DFT results

Q: What does DFT-HSE06 give for CaCuAs2O7 (P21/c)?
A: The theoretical band gap is 4.43 eV.

Q: What does DFT-r2SCAN give for Li2Ti2CoIrSi2 (I-42d)?
A: The theoretical band gap is 1.31 eV.

Task: estimate the r2SCAN+rVV10 result for C2H5LiO2 (Pbca).
Answer: theoretical band gap 5.51 eV

Q: What does DFT-r2SCAN give for LaPrZr2O7 (lanthanum praseodymium zirconium oxide) (Imma) (remark: 4f levels left out)?
A: The theoretical band gap is 4.38 eV.

Task: estimate the DFT-HSE06 result for Sn3NO4F3 (R3) (at a pressure of 2.5 GPa) (remark: doubtful: two programs disagree under PBEsol).
Answer: theoretical band gap 2.60 eV

Task: estimate the DFT-r2SCAN result for Sr2NbN3 (strontium niobium nitride) (C2/c).
Answer: theoretical band gap 1.40 eV

Q: What does DFT-r2SCAN give for V5GaC2 (vanadium gallium carbide) (Amm2)?
A: The theoretical band gap is 0.00 eV.

Q: What does DFT-r2SCAN give for Y4SiN3 (P63/mmc)?
A: The theoretical band gap is 0.00 eV.